With r²SCAN, we obtain for trigonal HfPbAu₂O₄ (space group P3̄m1) a unit cell volume of 131.2 Å³ and a number of formula units Z of 1. With r2SCAN+U, we obtain for rhombohedral UBe₂RbCl₈ (space group R3̄) a unit cell volume (hexagonal axes) of 945.7 Å³ and a number of atoms in the cell of 36. Calculations on PtAuAg2 (space group R3m) with r²SCAN yield a unit cell volume (hexagonal axes) of 200.1 Å³ and a number of formula units Z of 3. With PET-MAD-S 1.6 (machine-learned potential), we obtain for tetragonal MoTiC (space group I4̄m2) a unit cell volume (Z = 4) of 154.4 Å³. Calculations on tetragonal Zn₅NiTi (space group P4/mmm) with r²SCAN yield a unit cell volume of 101.7 Å³ and a number of formula units Z of 1. With rVV10, we obtain for rhombohedral YAg₂KCl₆ (space group R3̄) a unit cell volume (hexagonal axes) of 872.3 Å³ and a number of formula units Z of 3. Calculations on orthorhombic ZrCuRbS₃ (space group Cmcm) with r²SCAN yield a unit cell volume of 545.8 Å³ and a number of atoms in the cell of 24. Calculations on tetragonal Ga₄PtZn₃ (space group P4/mmm) with r²SCAN yield a unit cell volume (Z = 1) of 125.6 Å³ and a volume per atom of 15.71 Å³. Calculations on tetragonal GaAsSe₄ (space group P4̄2c) with r2SCAN+D3(BJ) yield a unit cell volume of 344.7 Å³ and a number of formula units Z of 2. Calculations on cubic ruthenium monosilicide (space group F4̄3m) with r²SCAN yield a unit cell volume (8 atoms) of 147.4 Å³. With PBEsol, we obtain for TiCo7 (space group P-6m2) (remark: doubtful) a unit cell volume (Z = 1) of 86.13 Å³. Calculations on orthorhombic LuLa₃Se₆ (space group Pnnm) with vdW-DF2 yield a unit cell volume of 1194 Å³ and a number of formula units Z of 4. With PBE, we obtain for orthorhombic V₄TmGeSi (space group Pnnm) a unit cell volume (Z = 4) of 457.0 Å³ and a volume per atom of 16.32 Å³. With vdW-DF, we obtain for GeBi4Te7 (space group P-3m1) a unit cell volume (Z = 1) of 443.2 Å³ and a volume per atom of 36.94 Å³. With r²SCAN, we obtain for monoclinic ZnMgPb₂Se₄ (space group Pm) a unit cell volume of 247.3 Å³ and a number of atoms in the cell of 8. With r²SCAN, we obtain for trigonal CdAcIO₆ (space group P312) a unit cell volume (9 atoms) of 138.2 Å³. Calculations on monoclinic HfNiBi₂O₆ (space group P2₁/c) with r2SCAN+U+rVV10 yield a unit cell volume of 253.6 Å³ and a number of atoms in the cell of 20. With MS2, we obtain for monoclinic lead sesquioxide (space group P2₁/c) a unit cell volume (Z = 4) of 309.6 Å³. Calculations on orthorhombic indium sesquioxide (space group Pmma) with r²SCAN yield a unit cell volume (10 atoms) of 132.2 Å³. Calculations on Zr4Te5Se (space group C2/m) with r2SCAN+rVV10 yield a unit cell volume (20 atoms) of 543.8 Å³. With SevenNet-0 (machine-learned potential), we obtain for Ta3NbO10 (space group Pm) a unit cell volume of 260.7 Å³ and a number of formula units Z of 1. With PBE+D3(BJ), we obtain for Hf3Ta2S6Se4 (space group P3m1) a unit cell volume of 319.5 Å³ and a number of formula units Z of 1. With PBEsol, we obtain for orthorhombic Ga₃BiN₄ (space group Pmm2) a unit cell volume (8 atoms) of 105.8 Å³. With SevenNet-l3i5 (machine-learned potential), we obtain for monoclinic YBa₂S₃ (space group C2/m) a unit cell volume of 686.1 Å³ and a number of formula units Z of 4. Calculations on tetragonal HfZrO₄ (space group P4̄m2) with PBE yield a unit cell volume (6 atoms) of 68.37 Å³. Calculations on Ba4SbTe2Br (space group I4/mmm) with SevenNet-l3i5 (machine-learned potential) yield a unit cell volume (Z = 2) of 692.2 Å³. With PBEsol, we obtain for tetragonal Mo₅V₃ (space group P4/mmm) a unit cell volume of 114.8 Å³ and a number of formula units Z of 1. With MS2, we obtain for tetragonal AuHf (space group P4/nmm) a unit cell volume (4 atoms) of 74.84 Å³. With PBEsol, we obtain for orthorhombic MoZrGe (space group Pnma) a unit cell volume of 205.0 Å³, a number of atoms in the cell of 12 and a volume per atom of 17.08 Å³. With rMS-RPBEl, we obtain for AgVS2 (space group P63/mmc) a unit cell volume of 139.0 Å³ and a number of atoms in the cell of 8. Calculations on orthorhombic TiZrHf₂N₄ (space group Cmmm) with PBEsol yield a unit cell volume of 175.6 Å³ and a number of atoms in the cell of 16. With r²SCAN, we obtain for trigonal Pb₂MgH (space group P3̄m1) a unit cell volume of 171.5 Å³, a number of atoms in the cell of 8 and a volume per atom of 21.44 Å³.